Computed values

We ran r2SCAN on TlScSe2 [I4/mcm, no. 140] and found that its volume is 28.9 Å³/atom.
We ran PBEsol on Si7Ge [P-43m, no. 215] and found that its crystal density is 2.750 g/cm^3, its mean NN distance is 2.359 angstrom, its lattice parameter along the a axis is 5.458 angstrom, its mean interatomic distance between germanium and its 4 nearest neighbouring atoms is 2.388 angstrom and its mean interatomic distance between silicon and its 4 nearest neighbouring atoms is 2.360 angstrom.
When Hf2ZrMoN4 [P3m1] is calculated with PET-OMAD-S (machine-learned potential) (remark: without LO-TO splitting), the maximum zone-center phonon frequency (no LO-TO splitting) is 512 1/cm.
When Ge3Si(10-10) surface [P63mc, no. 186] (H-terminated 13.7 Å slab) is calculated with LDA, the E_vac − E_VBM is 4.39 eV.